DFT results

AlB5N4P2 (space group Cm) was studied in PBE+D3(BJ), where its unit cell volume (24 atoms) equals 293.4 Å³.
Within r2SCAN+rVV10, hexagonal boron nitride (space group No. 187) is found to have a unit cell volume (Z = 2) of 34.96 Å³.
Within GGA-PBEsol, orthorhombic Ti4CN3 (space group No. 47) is found to have a unit cell volume of 75.44 Å³, a number of atoms in the cell of 8 and a volume per atom of 9.430 Å³.
monoclinic ordered CdSe0.75Te0.25 (space group No. 8) was studied in WC, where its unit cell volume (16 atoms) equals 482.0 Å³ and its volume per atom equals 30.13 Å³.
orthorhombic PtMgSr (space group No. 62) was studied in r²SCAN, where its unit cell volume (12 atoms) equals 288.2 Å³.
Within HSE06, tetragonal Sc2Sr2O5 (space group No. 123) is found to have a unit cell volume (Z = 1) of 130.5 Å³ and a volume per atom of 14.50 Å³.
cubic aluminum nitride (space group No. 216) was studied in MACE-MPA-0 (machine-learned potential), where its unit cell volume (8 atoms) equals 85.68 Å³.
Within HSE06, trigonal Zn3Hg2MgS6 (space group No. 156) is found to have a unit cell volume of 268.1 Å³ and a number of formula units Z of 1.
hexagonal CuRu2 (space group No. 187) was studied in GGA-PBEsol, where its unit cell volume (Z = 2) equals 77.59 Å³.
Within HSE06, trigonal magnesium fluoride (space group No. 164) is found to have a unit cell volume of 42.39 Å³ and a number of formula units Z of 1.
tetragonal LaKTe4 (space group No. 125) was studied in r2SCAN+rVV10, where its unit cell volume equals 427.6 Å³ and its number of atoms in the cell equals 12.
Within PET-OMAD-S (machine-learned potential), orthorhombic Ti3SrBa2O9 (space group No. 38) is found to have a unit cell volume (30 atoms) of 372.8 Å³.
orthorhombic InGaNAs (space group No. 31) was studied in LDA, where its unit cell volume equals 145.3 Å³ and its number of formula units Z equals 2.
orthorhombic PdK2P2 (space group No. 63) was studied in r2SCAN+rVV10, where its unit cell volume (20 atoms) equals 479.8 Å³.
tetragonal Y2CaAs2 (space group No. 127) was studied in PET-OMAD-S (machine-learned potential), where its unit cell volume equals 236.1 Å³ and its number of atoms in the cell equals 10.
cubic BiCu2Pt (space group No. 216) was studied in GGA-PBEsol, where its unit cell volume equals 261.1 Å³, its number of formula units Z equals 4 and its volume per atom equals 16.32 Å³.
Within r²SCAN, orthorhombic niobium digermanide (space group No. 62) is found to have a unit cell volume of 204.3 Å³ and a number of formula units Z of 4.
Within r²SCAN, monoclinic Zn2RbI5 (space group No. 5) is found to have a unit cell volume of 672.6 Å³ and a number of atoms in the cell of 16.
chalcopyrite AgGaSe2 (space group I-42d) was studied in N12, where its unit cell volume (Z = 4) equals 393.7 Å³.
Zn6Ga12Sn (space group R-3m) was studied in r²SCAN, where its unit cell volume (hexagonal axes, 57 atoms) equals 1031 Å³.
Within WC, Mg2HgMnTe4 (space group P3m1) (remark: not the ground state) is found to have a unit cell volume of 263.3 Å³, a number of atoms in the cell of 8 and a volume per atom of 32.92 Å³.
CdSnO3 (space group Cmcm) was studied in r2SCAN+rVV10, where its unit cell volume (Z = 4) equals 237.9 Å³.
V3GeN (space group Cmcm) was studied in GGA-PBEsol, where its unit cell volume (20 atoms) equals 230.6 Å³ and its volume per atom equals 11.53 Å³.
Within r²SCAN, orthorhombic Co3FeMn2Sc2C2 (space group No. 69) (remark: doubtful) is found to have a unit cell volume (40 atoms) of 460.8 Å³.